Simulation summary

Ca2BiInO6 (P21/c), at 300 K | r2SCAN meta-GGA | frequency below which heat is carried in 100 nm grains (50%): 66 cm-1 | frequency below which heat is carried in 100 nm grains (90%): 309 cm-1
monoclinic sodium cobalt(II) phosphate (P2$_1$/c, No. 14), T = 300 K | r²SCAN+U | frequency below which heat is carried in 100 nm grains (50%): 48 cm-1
BaSr3O4 (Pm-3m), at 300 K | r2SCAN meta-GGA | frequency below which heat is carried in 100 nm grains (50%): 86 cm-1 | frequency below which heat is carried in 100 nm grains (90%): 300 cm-1
monoclinic K$_2$Cu$_3$P$_4$O$_{12}$F$_4$ (P2$_1$/c, No. 14), T = 300 K | r2SCAN meta-GGA | frequency below which heat is carried in 100 nm grains (50%): 39 cm-1 | frequency below which heat is carried in 100 nm grains (90%): 239 cm-1
orthorhombic Sr$_3$In$_2$P$_4$ (Pnnm, No. 58), T = 300 K | r²SCAN+rVV10 | frequency below which heat is carried in 100 nm grains (50%): 58 cm-1 | frequency below which heat is carried in 100 nm grains (90%): 131 cm-1
orthorhombic SrCuCrS$_3$ (Cmcm, No. 63), T = 300 K | r2SCAN meta-GGA | frequency below which heat is carried in 100 nm grains (50%): 77 cm-1 | frequency below which heat is carried in 100 nm grains (90%): 181 cm-1
monoclinic Hf(AsO$_4$)F (C2/m, No. 12), T = 300 K | r2SCAN meta-GGA | frequency below which heat is carried in 100 nm grains (50%): 73 cm-1 | frequency below which heat is carried in 100 nm grains (90%): 243 cm-1
CsSmCdSe3 (Cmcm), at 300 K | r²SCAN+rVV10 | frequency below which heat is carried in 100 nm grains (50%): 44 cm-1 | frequency below which heat is carried in 100 nm grains (90%): 130 cm-1
monoclinic LiMoO$_2$(PO$_4$) (P2$_1$/c, No. 14), T = 300 K | r2SCAN meta-GGA | frequency below which heat is carried in 100 nm grains (50%): 68 cm-1 | frequency below which heat is carried in 100 nm grains (90%): 260 cm-1
AgAlSiS4 (I-4), at 300 K | r2SCAN meta-GGA | frequency below which heat is carried in 100 nm grains (50%): 46 cm-1 | frequency below which heat is carried in 100 nm grains (90%): 233 cm-1
nalipoite (NaLi$_2$PO$_4$), T = 600 K | r2SCAN meta-GGA | frequency below which heat is carried in 100 nm grains (50%): 88 cm-1 | frequency below which heat is carried in 100 nm grains (90%): 275 cm-1
orthorhombic ZnBe$_2$S$_3$ (Fdd2, No. 43), T = 300 K | r2SCAN meta-GGA | frequency below which heat is carried in 100 nm grains (50%): 83 cm-1 | frequency below which heat is carried in 100 nm grains (90%): 238 cm-1